| formula | space group | theory | result |
|---|---|---|---|
| half-Heusler MgAuSn | - | r²SCAN | volume of the unit cell (Z = 4) 266.6 Å³ |
| NaHgI3 | C2/c | r²SCAN+rVV10 | volume of the unit cell (Z = 8) 1555 Å³ |
| K2CeMgS4 | P2/m, monoclinic | r²SCAN+rVV10 | volume of the unit cell 197.7 Å³; number of atoms in the cell 8 |
| VCrSi2 | P21, monoclinic | PET-OMat-S (machine-learned potential) | volume of the unit cell 101.8 Å³; number of formula units Z 2 |